First-principles data

Within HISS, orthorhombic MgZrO3 [No. 74] is found to have a calculated bandgap of 5.68 eV.